| compound | space group | functional | result |
|---|---|---|---|
| Al$_5$Cu$_5$Sm$_2$ | Pmmm, no. 47 | DFT-r2SCAN | cell volume V 196.8 Å³; number of formula units Z 1; volume per atom 16.40 Å³ |
| VFe$_2$O$_4$ | P2$_1$, no. 4 | r²SCAN+U | cell volume V (14 atoms) 154.0 Å³ |